Simulation summary

crystal & space group & method & result \\
\hline
AlMoNiTi & F$\bar{4}$3m, #216 & r2SCAN & unit cell volume 223.4 Å³; number of atoms in the cell 16 \\
PdAuNi2Sn8 & I4/mmm & AM05 & unit cell volume (24 atoms) 517.9 Å³ \\
GeNiPd$_5$Si$_2$ & Amm2, #38 & SOGGA11 & unit cell volume 263.2 Å³; number of atoms in the cell 18 \\
Cl$_6$MnNaRb$_3$ & R$\bar{3}$m, #166 & r2SCAN+U+rVV10 & unit cell volume (hexagonal axes) 1020 Å³; number of atoms in the cell 33; volume per atom 30.90 Å³ \\
spinel MoNa$_2$O$_4$ & - & RPBE & unit cell volume (Z = 8) 830.5 Å³ \\
KAu3Sn3 & Pmmn & LDA & unit cell volume 325.9 Å³; number of atoms in the cell 14; volume per atom 23.28 Å³ \\
Cs2Cu2Te3 & P-1 & r2SCAN+rVV10 & unit cell volume (Z = 1) 225.7 Å³ \\
Li$_4$TaW$_5$ & Cmmm, #65 & PBEsol & unit cell volume (Z = 2) 313.3 Å³ \\
CdSSe$_2$Zn$_2$ & Cm, #8 & Stillinger-Weber (force field) & unit cell volume 280.3 Å³; number of atoms in the cell 12 \\
La3Ag3Ga2 & Cmcm & r2SCAN & unit cell volume (Z = 4) 807.7 Å³; volume per atom 25.24 Å³ \\
HfO$_9$Rb$_2$Zr$_3$ & P2$_1$/m, #11 & r2SCAN & unit cell volume (Z = 2) 463.2 Å³ \\
Hf$_4$MoN$_6$Nb & Amm2, #38 & r2SCAN & unit cell volume (24 atoms) 268.5 Å³ \\
MoZn$_3$Zr$_4$ & Im$\bar{3}$m, #229 & r2SCAN & unit cell volume 295.7 Å³; number of formula units Z 2; volume per atom 18.48 Å³ \\
GaTiZn & P6$_3$/mmc, #194 & r2SCAN+D3(BJ)-ATM & unit cell volume (Z = 2) 89.27 Å³ \\
AuZnGe & F-43m & SevenNet-l3i5 (machine-learned potential) & unit cell volume (12 atoms) 235.1 Å³; volume per atom 19.59 Å³ \\
As$_3$Ga$_5$N$_2$ & Imm2, #44 & PET-MAD-S 1.6 (machine-learned potential) & unit cell volume (20 atoms) 349.9 Å³; volume per atom 17.49 Å³ \\